Crystal & Symmetry & System & observed & Functional & Remark & Result \\
\hline
ScPd4Sb & C2/m & - & - & DFT-r2SCAN & - & bulk modulus 148 GPa \\
Sb$_3$Te$_2$S$_8$ & C2/m, no. 12 & - & - & r²SCAN+rVV10 & - & resistivity times mean free path along worst axis 834 ×10⁻¹⁶ Ω m² \\
Au$_2$AgSn & P4/mmm, no. 123 & - & - & DFT-PBEsol & - & formation energy -0.10 eV/atom \\
amorphous In56Ga29Hf15 oxide & - & - & - & r²SCAN with HSE06's shift & a learned potential made the glass & refractive index at 633 nm 2.055 \\
Eu2SiO4 & Pnma & - & Eu2SiO4 (monoclinic, P21/c): density = 6.67 g/cm³ (single crystal, 293 K) & DFT-r2SCAN & - & energy above hull 10 meV/atom; cohesive energy 6.13 eV/atom; density 6.84 g/cm³ \\
Mg$_3$Y$_4$Ga & P4/mmm, no. 123 & - & - & DFT-r2SCAN & - & lattice constant a 3.729 Å; lattice constant c 15.11 Å; density 3.937 g/cm³; mean distance to the nearest neighbour 3.217 Å \\
NaMg2RhH8 & P-3m1 & - & - & DFT-r2SCAN & - & electron mass (in the ab plane) 0.47 m_e; electron mass (along c) 0.88 m_e \\
ScHf5Zr6 & Cmmm & - & - & DFT-r2SCAN & - & interband ε2 (3 eV) 14; interband ε2 (5 eV) 7.7 \\
BaSi$_6$N$_8$O & Imm2, no. 44 & -3.6% equibiaxial strain in (001), other strain components zero & - & DFT-HSE06 & - & calculated band gap 5.68 eV \\
LiCu3MgSi2S7 & Cc & - & - & DFT-r2SCAN & - & magnetic moment 0.00 μB/atom \\
amorphous Sb48Te52 & - & - & - & r²SCAN+rVV10 & a learned potential made the glass & harmonic heat capacity (500 K) 0.198 J/(g K); harmonic heat capacity (600 K) 0.199 J/(g K) \\
SbTeSe$_4$ & C2/c, no. 15 & (001) biaxial strain, ε = +1.5% & - & r²SCAN+D3(BJ) & - & lattice constant a 13.63 Å; lattice constant b 7.891 Å; lattice constant c 12.38 Å; density 5.738 g/cm³; mean distance to the nearest neighbour 2.799 Å; shortest distance from Te to its first shell of neighbours 2.798 Å \\